First-principles data

compound, space group, system, theory, result
Zr2Pd on GaP(110), -, -, r²SCAN, interface energy E_int -1.18 J/m²
BaCa₂WN₄, "Pmn2₁, No. 31", -, r²SCAN, peak electromechanical coupling k² of the shear thickness mode 11.7 %; maximum effective transverse piezoelectric stress constant of a clamped thin film 1.05 C m⁻²; max. energy harvesting FoM 10.1 GPa
WO₃, "P4/nmm, No. 129", -, "r2SCAN with the gap of HSE06, with independent particles", film k at 365 nm 0.51; n_film(365 nm) 2.65
MnNbVSe₄, "Cm, No. 8", -, r²SCAN, closest Nb–Se contact distance 2.52 Å; closest V–Se contact distance 2.55 Å; closest Mn–Se contact distance 2.62 Å
In₃Ga, "Pm-3m, No. 221", -, PET-OMAD-S (machine-learned potential), formation enthalpy 0.04 eV per atom
ScGa(BO₃)₂, "R-3, No. 148", at 300 K, r²SCAN, phonon frequency below which 50% of the heat is carried 111 1/cm; phonon frequency below which 90% of the heat is carried 267 1/cm
Zr₈Co₂IrCu, "C222, No. 21", -, r²SCAN, Zr 4d PDOS at EF (states/eV/Zr atom) 1.07; Co 3d PDOS at EF (states/eV/Co atom) 0.68; Ir 5d PDOS at EF (states/eV/Ir atom) 0.35; Cu 3d PDOS at EF (states/eV/Cu atom) 0.12
ScNbC2, R-3m, -, r²SCAN, cell volume per atom 11.8 Å^3/atom
TiVNi₆, "P-6m2, No. 187", -, r²SCAN, electric field gradient (EFG) Vzz at titanium nuclei -1.41 ×10²¹ V/m²; quadrupole asymmetry parameter for titanium 0.00; magnitude of the Ti quadrupole coupling constant 8.41 MHz; position of the highest-frequency peak in the titanium NQR spectrum 1.80 MHz; electric field gradient (EFG) Vzz at vanadium nuclei -3.15 ×10²¹ V/m²; quadrupole asymmetry parameter for vanadium 0.00
Rb2LaScSe4, P2/m, -, r2SCAN+rVV10, cell volume per atom 30.5 Å^3/atom
Rb3BiCl6, P21/c, -, r2SCAN+rVV10, formation enthalpy -1.91 eV per atom
HfMnRh6, P4/mmm, -, r²SCAN, Fermi-level density of states 0.88 per eV per atom